Computed values

compound  space group  functional  surface energy per unit area [J m-2]
(001) LaZrNb₈ surface  P4/nmm, tetragonal  GGA-PBE  0.65
(111) Sr₃Ir₄Sn₄ surface  I4̄3m, cubic  r2SCAN+rVV10  1.37